Calculated properties

When tetragonal intermetallic TaPt₆Al (P4/mmm) is calculated with HSE06, the unit cell volume (8 atoms) is 120.9 Å³ and the volume per atom is 15.11 Å³.